Calculated properties

According to r2SCAN+rVV10, orthorhombic lithium metagermanate (Cmc21, No. 36) has a shear modulus of 45 GPa and a Young's modulus of 113 GPa.
At the r²SCAN level, a neutral B-on-P antisite (4-fold site) in InBP2 (R3m) (28-atom cell) shows a density of states within about 0.4 eV of the Fermi level of 0.151 states/eV per atom.
At the r2SCAN, averaged at 300 K level, tetragonal ZnBe2N2 (I4/mmm, No. 139) shows a mean hole mass of 1.08 mₑ.
At the r²SCAN level, rock-salt lanthanum phosphide (Fm-3m, No. 225) ([001] axis strained by +1.5%, remaining dimensions unchanged) shows an energy relative to the unstrained cell of 3.092 meV/atom and a uniaxial stress, positive in tension of 2.301 GPa.
At the r²SCAN level, hexagonal U2Nb (P6/mmm, No. 191) shows a net moment of 0.00 μB/atom.
According to GFN1-xTB (tight binding), tetragonal GaAl2P3 (I-4m2, No. 119) (-0.8% [001] uniaxial strain) has a volume of 21.7 Å³/atom.
At the PET-OMAD-S (machine-learned potential) level, cubic Li2InSn (Fm-3m, No. 225) (under an applied pressure of 8 GPa) shows a lowest optical phonon at the zone centre (negative if imaginary) of 112.7 cm⁻¹.
At the GGA-PBEsol level, hexagonal cadmium selenide (P63/mmc, No. 194) (remark: without LO-TO splitting) shows a top optical phonon of 157 cm-1.
According to a learned potential, on a structure that the potential relaxed and DFT didn't, tetragonal MgPt4InSi (P4/mmm, No. 123) has a volume by a learned potential, on a structure that it relaxed and DFT didn't of 15.65 Å³ per atom, a formation energy by a learned potential, on a structure that it relaxed and DFT didn't of -0.633 eV per atom and an energy above rivals by a learned potential, on a structure that it relaxed and DFT didn't of 59 meV per atom.
At the r²SCAN level, NaCl-type sodium bromide shows a bulk modulus of 23 GPa. Experiment gives it a bulk modulus of 20.7 GPa (adiabatic).
At the r2SCAN+rVV10 level, orthorhombic copper selenophosphate (Pmn21, No. 31) shows a density of 5.55 g/cm³, an energy above competing phases of -33 meV/atom and a cohesive energy of 3.54 eV/atom.
At the GGA-PBEsol level, 2H-LiNbS2 (-0.5% [0001] uniaxial strain) shows a lowest optical phonon at the zone centre (negative if imaginary) of 62.91 cm⁻¹, a mean lattice thermal conductivity at 300 K of 15.97 W/(m K), a lattice thermal conductivity across the c axis at 300 K of 21.86 W/(m K), a lattice thermal conductivity along the c axis at 300 K of 4.191 W/(m K) and a mean lattice thermal conductivity at 300 K with a single isotope of each element of 16.24 W/(m K).